Calculated properties

Q: What does r2SCAN+U give for TaNiBiO6 (No. 102)?
A: The largest sphere-integrated spin magnetic moment is 1.71 μ_B and the altermagnetic stabilisation energy, min E_other − min E_AM is -3.6 meV per magnetic atom.

Task: estimate the r²SCAN result for Mo2AlNaO8 (No. 15) (calculated at 300 K).
Answer: lattice contribution to the thermal conductivity along a within one grain of size 100 nm 2.3 W/mK, single-grain lattice thermal conductivity κ_l (b axis, 100 nm grain) 1.5 W/mK and lattice thermal conductivity along the c axis within a single 100 nm grain 0.98 W/mK

Q: What does HSE06 give for La2AgAuO4 (P-1) (1 + 1 superlattice)?
A: The calculated bandgap is 2.99 eV.

Q: What does r²SCAN give for Au2AgSc3 (No. 123)?
A: The ω_p is 5.38 eV, the rms Fermi velocity ⟨v_F²⟩^(1/2) is 5.94 ×10⁵ m/s, the interconnect figure of merit ρλ is 10.5 ×10⁻¹⁶ Ω m², the minimum plasma frequency is 4.97 eV, the maximum Drude plasma frequency is 5.57 eV and the ρλ product along the best axis is 9.59 ×10⁻¹⁶ Ω m².

Task: estimate the r²SCAN result for GaCo10B3 (No. 225).
Answer: E_form -0.09 eV per atom

Q: What does r2SCAN+SOC give for the point defect Y(Sr) in ZnSrSb2 (No. 129) (substituted fraction x = 1/8) (remark: doubtful)?
A: The density of states within about 0.4 eV of the Fermi energy is 0.175 states/eV per atom.

Task: estimate the r²SCAN result for Rb2Bi2Se3O9F2 (No. 8).
Answer: frequency of the most intense Raman mode 816 cm-1, integrated intensity of the strongest Raman line as a percentage of the total 8, Raman scattering efficiency S of the strongest mode 85 ×10⁻⁹ per cm per sr, differential Raman cross section per unit volume summed over all lines 1000 ×10⁻⁹ per cm per sr and average electronic permittivity ε_el 3.56

Q: What does r2SCAN+U give for NaU3O8 (P-62m)?
A: The mean net atomic charge of Na from Bader analysis is 0.87 e, the mean net atomic charge of U from Bader analysis is 2.89 e and the mean net atomic charge of O from Bader analysis is -1.19 e.

Task: estimate the BEEF-vdW result for chalcopyrite SnCdAs2.
Answer: bulk modulus K 44 GPa

Q: What does r2SCAN+rVV10 give for a P6/mmm CoSn(10-10)/Cmcm KCuO2(110) junction?
A: The d_min (film–substrate) is 2.25 Å and the interface dipole (ID) is 1.56 eV.

Q: What does r²SCAN give for In2CuBa (No. 63)?
A: The unscreened plasma energy of the conduction electrons is 3.95 eV, the smallest principal Drude plasma energy ħω_p is 3.48 eV, the energy of the lowest-lying plasmon is 10.01 eV, the LSPR quality factor −ε′/ε″ (λ = 633 nm) is 0.02, the solar absorptance at zero transmittance is 45 % and the light transmittance τ_v of a 10 nm layer is 26 %.

Q: What does PBEsol give for Mn2La2O3Te2 (No. 139) ((100) in-plane biaxial strain of -0.8%)?
A: The net spin moment is 0.00 μ_B/atom.

Q: What does BLYP give for η-Ni3Ti (No. 194)?
A: The lattice parameter a is 5.175 Å and the unit-cell parameter c is 8.456 Å.
Measurements on it find a = 5.109, c = 8.319 Å (D0_24, 74.77 at.% Ni).

Q: What does optPBE-vdW give for ordered TiW0.5Mo0.5Co4 (No. 156) (shear strain of +3.6% between the [0001] and [1-100] directions)?
A: The net spin moment is 0.48 μ_B/atom.

Q: What does r²SCAN give for InCd3Ba2 (No. 8)?
A: The V_zz(In) is 2.42 ×10²¹ V/m², the EFG asymmetry parameter η at the In site is 0.31, the magnitude of the In quadrupole coupling constant is 45.2 MHz and the highest zero-field quadrupole resonance frequency of the In nuclei is 7.47 MHz.

Q: What does r²SCAN give for Ru3NbP2 (No. 26)?
A: The reflectivity (450 nm) is 53 %, the reflectivity (550 nm) is 56 %, the reflectivity (633 nm) is 57 % and the reflectivity (650 nm) is 56 %.